Calculated properties

| compound | symmetry | system | functional | remark | result |
|---|---|---|---|---|---|
| Cs2SnCl4Br2 | C2/m | - | LDA | - | lowest optical phonon at the zone centre (negative if imaginary) 42.74 cm⁻¹ |
| Cu1 Ni2 W1 | P4/mmm, No. 123 | - | PBEsol | - | lowest optical phonon at the zone centre (negative if imaginary) 135.2 cm⁻¹; resistivity from phonons at 300 K (in the basal plane) 8.839 μΩ cm; resistivity from phonons at 300 K (along c) 9.199 μΩ cm; electron-phonon coupling constant λ 0.219; electrons' mean free path at 300 K 11.28 nm |
| MoNi | P4/nmm | - | EAM (force field) | doubtful: it relaxed to a cell whose proportions differ from the given one's by over 8% | lowest optical phonon at the zone centre (negative if imaginary) 147.1 cm⁻¹ |
| Cd1 Se1 Te2 Zn2 | P2, No. 3 | uniaxial [010] strain of +2.4% | r2SCAN | - | lowest optical phonon at the zone centre (negative if imaginary) 28.03 cm⁻¹ |
| D03 Fe3Ge | - | (110) biaxial strain, ε = +2% | MACE-MPA-0 (machine-learned potential) | - | lowest optical phonon at the zone centre (negative if imaginary) 177.1 cm⁻¹ |
| hexagonal magnesium boron nitride | - | +1.5% biaxial strain in (0001), no Poisson relaxation | r2SCAN | - | lowest optical phonon at the zone centre (negative if imaginary) 54.93 cm⁻¹ |
| lithium aluminum oxide (LiAlO2) | I-42d, No. 122 | - | vdW-DF | - | lowest optical phonon at the zone centre (negative if imaginary) 287.3 cm⁻¹ |
| LuScAs2O8 | I-4m2 | +4.5% shear strain between [001] and [100] | PBEsol | - | lowest optical phonon at the zone centre (negative if imaginary) 82.22 cm⁻¹; mean electronic relative permittivity 3.977; long-wavelength refractive index (mean over directions) 1.994 |
| In3 Sb2 Te6 Y1 | Cm, No. 8 | - | MACE-MPA-0 (machine-learned potential) | - | lowest optical phonon at the zone centre (negative if imaginary) 36.40 cm⁻¹ |
| BSi2As | I-42d | - | r2SCAN | - | lowest optical phonon at the zone centre (negative if imaginary) 158.9 cm⁻¹ |
| As3 In4 P1 | P3m1, No. 156 | - | PBEsol | - | lowest optical phonon at the zone centre (negative if imaginary) 35.17 cm⁻¹; mean lattice thermal conductivity at 300 K 20.46 W/(m K); lattice thermal conductivity across the c axis at 300 K 20.83 W/(m K); mean lattice thermal conductivity at 300 K with a single isotope of each element 20.49 W/(m K) |
| ScB3N4 | Pm | - | PET-MAD-S 1.6 (machine-learned potential) | - | lowest optical phonon at the zone centre (negative if imaginary) 188.8 cm⁻¹ |